rhombohedral AlF<sub>3</sub> (01-12)/cubic TaC (100) stack; r2SCAN+rVV10 (remark: an idealized interface; this method failed its lab check); inverse interface capacitance (electronic and ionic response) -4.8 m²/F; EOT increase with ions allowed to relax -1.6 angstrom
Nb2NiRuSn2 (space group I-42d); DFT (r2SCAN); averaged Nb self-IFC 194 N/m; averaged Ni self-IFC 163 N/m; averaged Ru self-IFC 254 N/m; averaged Sn self-IFC 186 N/m
titanium(IV) telluride (space group No. 186); HSE06+D3(BJ); frequency of the lowest Γ-point optical mode (negative values denote imaginary frequencies) 32.15 cm-1
Si2ON2 (space group Cmc21), B on O's site, in the growth that favours it most; r2SCAN with HSE06 band edges (remark: further charges may be stable); defect formation energy of the +1 charge state for E<sub>F</sub> at the valence band edge 2.51 eV; defect formation energy of the 0 charge state for E<sub>F</sub> at the valence band edge 4.91 eV; defect formation energy of the -2 charge state for E<sub>F</sub> at the valence band edge 13.85 eV
Pd<sub>7</sub>In (space group No. 139), +2% uniaxial strain along [100]; hybrid DFT (HSE06); cell volume per atom 15 A^3/atom
Y<sub>6</sub>InAgZn<sub>4</sub> (space group No. 139); hybrid DFT (HSE06); frequency of the lowest Γ-point optical mode (negative values denote imaginary frequencies) 39.34 cm-1
ScZrNi<sub>2</sub>Sn<sub>2</sub> (space group No. 160); DFT (r2SCAN); reflectance trough wavelength 530 nm; reflectance at the dip minimum 41 %
P4/nmm WO3(001) on Pcca BiGaO3(001); r2SCAN+rVV10; ideal work of separation 1.43 J m-2; closest atomic contact across the interface 2.01 angstrom; interface dipole barrier 0.16 eV